Calculated properties

Q: What does r2SCAN+rVV10 shifted to the HSE06 gap give for CaScInCl6 (P-31c)?
A: The refractive index at long wavelengths is 1.83, the electronic permittivity is 3.35, the refractive index at 589 nm is 1.89, the birefringence at long wavelengths is 0.002, the birefringence at 589 nm is 0.007 and the Abbe number is 19.

Q: What does r2SCAN+rVV10 shifted to the HSE06 gap give for AuICl6 (P-1)?
A: The refractive index at long wavelengths is 2.38, the electronic permittivity is 5.66, the refractive index at 589 nm is 2.92, the birefringence at long wavelengths is 0.538, the birefringence at 589 nm is 1.184 and the onset of direct absorption at 1 per μm is 1.88 eV.

Q: What does r2SCAN shifted to the HSE06 gap + SOC give for LiBaBiS3 (Pnma)?
A: The refractive index at long wavelengths is 2.86, the electronic permittivity is 8.16, the refractive index at 589 nm is 3.27, the birefringence at long wavelengths is 0.298, the birefringence at 589 nm is 0.444 and the onset of direct absorption at 1 per μm is 1.69 eV.

Task: estimate the r2SCAN shifted to the HSE06 gap result for Th2N2Te (I4/mmm).
Answer: refractive index at long wavelengths 2.86, electronic permittivity 8.16, refractive index at 589 nm 3.12, birefringence at long wavelengths 0.169, birefringence at 589 nm 0.273 and onset of direct absorption at 1 per μm 2.45 eV

Q: What does r2SCAN shifted to the HSE06 gap give for Cu2MgF6 (Pnnm)?
A: The refractive index at long wavelengths is 1.49, the electronic permittivity is 2.21, the refractive index at 589 nm is 1.50, the birefringence at long wavelengths is 0.034, the birefringence at 589 nm is 0.033 and the Abbe number is 43.

Task: estimate the r2SCAN+U+rVV10 shifted to the HSE06 gap result for WSF4 (Pca21).
Answer: refractive index at long wavelengths 1.87, electronic permittivity 3.51, refractive index at 589 nm 1.94, birefringence at long wavelengths 0.254, birefringence at 589 nm 0.303 and Abbe number 17

Q: What does r2SCAN+rVV10 shifted to the HSE06 gap give for ordered KI0.25Br0.5Cl0.25 (Imma)?
A: The refractive index at long wavelengths is 1.63, the electronic permittivity is 2.66, the refractive index at 589 nm is 1.66, the birefringence at long wavelengths is 0.001, the birefringence at 589 nm is 0.002 and the Abbe number is 35.

Task: estimate the r2SCAN shifted to the HSE06 gap + SOC result for SrPb2Br6 (R-3m).
Answer: refractive index at long wavelengths 2.08, electronic permittivity 4.35, refractive index at 589 nm 2.20, birefringence at long wavelengths 0.101, birefringence at 589 nm 0.125 and Abbe number 12

Task: estimate the r2SCAN shifted to the HSE06 gap result for Sn3W(PO4)6 (R3).
Answer: refractive index at long wavelengths 1.70, electronic permittivity 2.91, refractive index at 589 nm 1.74, birefringence at long wavelengths 0.003, birefringence at 589 nm 0.004 and Abbe number 27

Task: estimate the r2SCAN+rVV10 shifted to the HSE06 gap result for CuZnBr4 (I-4).
Answer: refractive index at long wavelengths 2.02, electronic permittivity 4.08, refractive index at 589 nm 2.44, birefringence at long wavelengths 0.186, birefringence at 589 nm 0.089 and onset of direct absorption at 1 per μm 2.00 eV

Q: What does r2SCAN+rVV10 shifted to the HSE06 gap give for Tl2CuCl2F2 (Cmce)?
A: The refractive index at long wavelengths is 2.01, the electronic permittivity is 4.06, the refractive index at 589 nm is 2.11, the birefringence at long wavelengths is 0.160, the birefringence at 589 nm is 0.252 and the onset of direct absorption at 1 per μm is 2.68 eV.

Q: What does r2SCAN shifted to the HSE06 gap give for Ge(SeO3)2 (P21/c)?
A: The refractive index at long wavelengths is 1.83, the electronic permittivity is 3.36, the refractive index at 589 nm is 1.86, the birefringence at long wavelengths is 0.084, the birefringence at 589 nm is 0.091 and the Abbe number is 40.

Q: What does r2SCAN shifted to the HSE06 gap give for Sr2Cu2S3 (C2/m)?
A: The refractive index at long wavelengths is 2.47, the electronic permittivity is 6.12, the refractive index at 589 nm is 2.67, the birefringence at long wavelengths is 0.084, the birefringence at 589 nm is 0.116 and the onset of direct absorption at 1 per μm is 2.54 eV.

Q: What does r2SCAN shifted to the HSE06 gap give for PaSiO4 (I41/amd)?
A: The refractive index at long wavelengths is 1.82, the electronic permittivity is 3.33, the refractive index at 589 nm is 1.85, the birefringence at long wavelengths is 0.039, the birefringence at 589 nm is 0.036 and the onset of direct absorption at 1 per μm is 3.26 eV.

Q: What does r2SCAN+rVV10 shifted to the HSE06 gap give for TlMoO2F3 (Imma)?
A: The refractive index at long wavelengths is 1.91, the electronic permittivity is 3.65, the refractive index at 589 nm is 1.96, the birefringence at long wavelengths is 0.257, the birefringence at 589 nm is 0.286 and the Abbe number is 27.

Q: What does r2SCAN+rVV10 shifted to the HSE06 gap give for KGaGe2F8 (P-1)?
A: The refractive index at long wavelengths is 1.60, the electronic permittivity is 2.56, the refractive index at 589 nm is 1.63, the birefringence at long wavelengths is 0.098, the birefringence at 589 nm is 0.116 and the Abbe number is 34.